{"compound": "Li2Tl3InI6", "space_group": "C2/m, #12", "method": "r2SCAN+rVV10", "EFG tensor eigenvalue V_zz for Li [×10²¹ V/m²]": -0.051, "Li quadrupolar asymmetry parameter η_Q": 0.27, "abs(C_Q) for Li [MHz]": 0.049, "Li NQR frequency ν_NQR (highest line) [MHz]": 0.025, "EFG tensor eigenvalue V_zz for In [×10²¹ V/m²]": 2.64, "In quadrupolar asymmetry parameter η_Q": 0.49}
{"compound": "C12H8Br2MnN4", "space_group": "Pnnm", "method": "r2SCAN+rVV10", "EFG tensor eigenvalue V_zz for Mn [×10²¹ V/m²]": -3.96, "Mn quadrupolar asymmetry parameter η_Q": 0.06, "abs(C_Q) for Mn [MHz]": 31.6, "Mn NQR frequency ν_NQR (highest line) [MHz]": 9.47, "EFG tensor eigenvalue V_zz for Br [×10²¹ V/m²]": -11.2, "Br quadrupolar asymmetry parameter η_Q": 0.04}
{"compound": "MoSi2-type OsAl2", "method": "r²SCAN", "modulus of rigidity (G) [GPa]": 157, "Young's modulus of elasticity [GPa]": 376}
{"compound": "BaSr3Ca2", "space_group": "P4/mmm, #123", "method": "r²SCAN", "n(Ba 5p) per atom summed over filled states": 6.0, "Ba 5p-band center vs. E_F (occupied states) [eV]": -14.60}